{"compound": "Ca3HfPt4", "space_group": "P4/mmm", "method": "r²SCAN", "cell volume per atom [A^3/atom]": 20}
{"compound": "AuYb(210) slab", "space_group": "Pnma", "system": "Au-terminated, with Yb beneath", "method": "r²SCAN", "vacuum work function [eV]": 3.2}
{"compound": "VHfBa2O6", "space_group": "I4/mmm", "method": "r2SCAN+U", "B/G": 1.59, "longitudinal speed of sound [km s⁻¹]": 6.49, "transverse elastic wave velocity vt [km s⁻¹]": 3.79, "Debye velocity [km s⁻¹]": 4.20, "Debye temperature [K]": 527, "minimum lattice contribution to the thermal conductivity [W/(m·K)]": 1.4}
{"compound": "Hg2OCl", "space_group": "C2/c", "method": "r²SCAN", "r.m.s. amplitude of vibration of chlorine parallel to the a axis at 298 K [Å]": 0.126, "u_rms(Cl) along b at 298 K [Å]": 0.173, "r.m.s. amplitude of thermal vibration of Cl along the c-axis at T = 298 K [Å]": 0.123}
{"compound": "Sc5RhAu4", "space_group": "P4/mmm", "method": "r²SCAN", "R at λ = 450 nm [%]": 27, "R at λ = 550 nm [%]": 32, "R at λ = 633 nm [%]": 50, "R at λ = 650 nm [%]": 53}
{"compound": "AgTlSeO4", "space_group": "I-4", "method": "r²SCAN", "me* (DOS) [m_0]": 9.6, "electron effective density of states (Nc) at 300 K [cm⁻³]": 7.4e+20, "energy separation to the next conduction band [eV]": 1.44, "hole effective mass [m_0]": 1.8, "valence-band density-of-states effective mass [m_0]": 6.1, "effective density of states in the valence band at 300 K [cm⁻³]": 3.8e+20}
{"compound": "KSbIF3", "space_group": "P-1", "method": "r²SCAN", "electron band mass [m_0]": 1.20}
{"compound": "VTi6O12", "space_group": "P1", "method": "r2SCAN+U", "bulk modulus K [GPa]": 205}